Computed values

Formula; Space group; Theory; Remark; Result
YSi (yttrium silicide); P2₁/m, monoclinic; GGA-PBEsol; doubtful: it relaxed to a cell whose proportions differ from the given one's by over 8%; "volume of the conventional unit cell (Z = 2) 84.25 Å³; volume per atom 21.06 Å³"
B1 SrO; -; r2SCAN+D3(BJ); -; "volume of the conventional unit cell 136.5 Å³; number of atoms in the cell 8"
ordered Zr₂Ge₀.₅Si₀.₅; I422, tetragonal; LDA; -; "volume of the conventional unit cell 223.9 Å³; number of atoms in the cell 12"
Bi₂Te₂S; C2/m, monoclinic; LDA; -; volume of the conventional unit cell (10 atoms) 301.8 Å³
Mn4Co8ZnIn3; Pm-3m; GGA-PBEsol; -; volume of the conventional unit cell (Z = 1) 196.9 Å³
La4AgO7; C2/m; r²SCAN; -; volume of the conventional unit cell (Z = 2) 377.7 Å³
NbAg₃ intermetallic; Pm-3m, cubic; MACE-MPA-0 (machine-learned potential); -; volume of the conventional unit cell (Z = 1) 74.02 Å³
Zn₂SnGeS₆; R3, rhombohedral; r2SCAN+D3(BJ); -; "volume of the conventional unit cell (hexagonal axes) 600.2 Å³; number of formula units Z 3"
Hf₂NbBi intermetallic; P4/mmm, tetragonal; rVV10; -; "volume of the conventional unit cell 89.32 Å³; number of atoms in the cell 4"
V2Mn5Co2Al3; P-3m1; r²SCAN; -; volume of the conventional unit cell (Z = 1) 154.3 Å³
Sc2PtZn; Fm-3m; r²SCAN; -; volume of the conventional unit cell (16 atoms) 287.0 Å³
Tl₂SeI₄; I4/mmm, tetragonal; GGA-PBEsol; -; "volume of the conventional unit cell 549.6 Å³; number of atoms in the cell 14; volume per atom 39.25 Å³"
Mg₂WPd₉ intermetallic; P4/mmm, tetragonal; HSE; -; volume of the conventional unit cell (12 atoms) 181.5 Å³
NaTi₂O₄ (sodium titanium oxide); Cmcm, orthorhombic; r²SCAN; -; volume of the conventional unit cell (28 atoms) 286.4 Å³
pyrochlore AgSbO₃; -; vdW-DF-cx; -; "volume of the conventional unit cell 1099 Å³; number of atoms in the cell 80"
Ba₂TlNbO₆ (barium thallium niobium oxide); I4/m, tetragonal; MACE-MPA-0 (machine-learned potential); -; volume of the conventional unit cell (Z = 2) 313.5 Å³
Ca₂Zn₃S₃Te₂; R3m, rhombohedral; GGA-PBEsol; -; "volume of the conventional unit cell (hexagonal axes, Z = 3) 814.9 Å³; volume per atom 27.16 Å³"
BaZn₂Al₂ intermetallic; P4/mmm, tetragonal; MACE-MPA-0 (machine-learned potential); -; "volume of the conventional unit cell 113.6 Å³; number of atoms in the cell 5"
TeSe₃; Im-3m, cubic; GGA-PBEsol; -; "volume of the conventional unit cell 191.6 Å³; number of atoms in the cell 8"
CaLaPd₂As₂ (calcium lanthanum palladium arsenide); P-3m1, trigonal; r²SCAN; -; volume of the conventional unit cell (Z = 1) 131.5 Å³
Ta₄Cr intermetallic; I4/m, tetragonal; r²SCAN; -; "volume of the conventional unit cell 167.9 Å³; number of atoms in the cell 10; volume per atom 16.79 Å³"
NbMo₄ intermetallic; R-3m, rhombohedral; r2SCAN-L; -; volume of the conventional unit cell (hexagonal axes, Z = 3) 243.1 Å³
Mn₂CoGeC; P4/mmm, tetragonal; r²SCAN; -; "volume of the conventional unit cell 60.25 Å³; number of atoms in the cell 5"
ordered CdSe₀.₅Te₀.₅; P3m1, trigonal; r²SCAN; -; volume of the conventional unit cell (16 atoms) 512.4 Å³
Si5C3; P-43m; MEAM (force field); -; "volume of the conventional unit cell 102.5 Å³; number of formula units Z 1"
Mn₃Ir intermetallic; P6₃/mmc, hexagonal; PW91; -; "volume of the conventional unit cell (Z = 2) 93.58 Å³; volume per atom 11.70 Å³"
CaCuGeSi₂; I4mm, tetragonal; r²SCAN; -; "volume of the conventional unit cell 175.7 Å³; number of atoms in the cell 10"
SrTi(BO3)2; P-31c; r²SCAN; -; "volume of the conventional unit cell 226.4 Å³; number of atoms in the cell 20"
TaV₂Si₆ (tantalum vanadium silicide); C222, orthorhombic; PET-OMAD-S (machine-learned potential); -; "volume of the conventional unit cell 236.4 Å³; number of formula units Z 2; volume per atom 13.13 Å³"
Cu₃Sc₇Ge₄W₁₂S₄₂; P1, triclinic; r²SCAN; -; volume of the conventional unit cell (Z = 1) 1374 Å³
LaAgSb₂ (lanthanum silver antimonide); P4/nmm, tetragonal; RPBE; -; "volume of the conventional unit cell 222.1 Å³; number of atoms in the cell 8"
wurtzite GaP; -; SevenNet-0 (machine-learned potential); -; "volume of the conventional unit cell 83.49 Å³; number of formula units Z 2"